Computed values

crystal	space group	case	functional	remark	result
(110)-oriented Nb3W4Mo surface	P4mm	d_slab = 9.0 Å	HSEsol	doubtful: it includes the strain energy of another functional's geometry	specific surface energy 3.31 J m-2
NiPd6Ga	Cmmm	-	r2SCAN	-	calculated energy band gap 0.00 eV
WRhNi2	P4/mmm	-	PET-OMat-S (machine-learned potential)	-	cell volume per atom 12.9 A^3/atom
Na3CeSc2S6	C2/m	-	r2SCAN	-	n(Ce 5d) per atom summed over filled states 1.8; n(Ce 4f) per atom summed over filled states 1.2; centre of gravity of the occupied Ce 4f states with respect to the top of the valence band -0.36 eV; n(Sc 3d) per atom summed over filled states 1.5; n(S 3p) per atom summed over filled states 4.9; centre of gravity of the occupied S 3p states with respect to the top of the valence band -3.55 eV
InSbS3	C2/m	-	r2SCAN+rVV10	-	average atomic basin volume of indium from Bader analysis 17.1 Å^3; average atomic basin volume of antimony from Bader analysis 20.7 Å^3; average atomic basin volume of sulfur from Bader analysis 28.0 Å^3
TiCu2Ga	P4/mmm	-	r2SCAN	-	cell volume per atom 13.6 A^3/atom
NaLaCo4P4	P4/mmm	-	r2SCAN	-	optical reflectivity R at 450 nm 45 %; optical reflectivity R at 550 nm 48 %; optical reflectivity R at 633 nm 48 %; optical reflectivity R at 650 nm 48 %
BaCoGa4	Pmma	-	r2SCAN	-	n(Ba 5p) per atom summed over filled states 5.9; centroid of the occupied Ba 5p PDOS (EF = 0) -13.62 eV; n(Co 3d) per atom summed over filled states 8.0; centroid of the occupied Co 3d PDOS (EF = 0) -1.60 eV; n(Ga 4s) per atom summed over filled states 1.2; centroid of the occupied Ga 4s PDOS (EF = 0) -5.98 eV
Zn3CoN	P4/mmm	uniaxial strain ∥ [001]: +2%	LDA (VWN)	-	magnetization M 0.11 μ_B/atom
BeZnSeTe	Pmm2	-	TASK	-	calculated energy band gap 2.68 eV
NdOs2B2	Fddd	-	r2SCAN	-	cell volume per atom 15.1 A^3/atom
LaGaSeS	Pm	-	r2SCAN	-	softest optical mode frequency at q = 0 (negative if unstable) 88.77 1/cm